Simulation summary

| compound | symmetry | theory | theoretical E_gap [eV] |
|---|---|---|---|
| Np₂SrF₁₁ | Ibam | HSE06 | 0.32 |
| Pt₂BaS₄ | P2₁/m | GW (G0W0 from r2SCAN) | 2.16 |